Simulation summary

MgLaAgP2 (space group No. 8) was studied in HSE06, where its unit cell volume (Z = 2) equals 220.4 Å³.
Within EAM (force field), CoCu (space group P-6m2) is found to have a volume of the unit cell of 22.97 Å³ and a number of atoms in the cell of 2.
Within PET-OMat-S (machine-learned potential), Ni3Ag6In2 (space group No. 12) is found to have a volume of the conventional unit cell of 360.3 Å³ and a number of formula units Z of 2.
Within PBEsol, Ba2AlGaSn2H2 (space group P3m1) is found to have a unit cell volume of 372.0 Å³ and a number of atoms in the cell of 16.
La4Y8Ni8Cu4Si20SeS3 (space group No. 25) was studied in r²SCAN, where its conventional cell volume equals 828.0 Å³, its number of formula units Z equals 1 and its volume per atom equals 17.25 Å³.
Within PBEsol, MnIrP8 (space group No. 2) is found to have a cell volume of 146.7 Å³, a number of atoms in the cell of 10 and a volume per atom of 14.67 Å³.
Within HSE06, CoZn (space group No. 59) (remark: doubtful: it relaxed to a cell whose proportions differ from the given one's by over 8%) is found to have a unit cell volume (Z = 2) of 52.76 Å³.
Within r²SCAN+D3(BJ)-ATM, In3Ga2AlP6 (space group No. 21) is found to have a volume of the conventional unit cell of 544.3 Å³ and a number of formula units Z of 2.
wadeite-type K2Si4O9 was studied in HSE06, where its cell volume equals 363.9 Å³, its number of formula units Z equals 2 and its volume per atom equals 12.13 Å³.
Within LAK, ordered Cd2Sn0.5Si0.5O4 (space group No. 216) is found to have a unit cell volume (56 atoms) of 742.9 Å³.
CoNiSi4 (space group P4/mmm) was studied in r²SCAN, where its conventional cell volume equals 75.84 Å³ and its number of formula units Z equals 1.
Within LDA, Ba2Fe2OSe2F2 (space group No. 139) is found to have a cell volume V (18 atoms) of 319.1 Å³.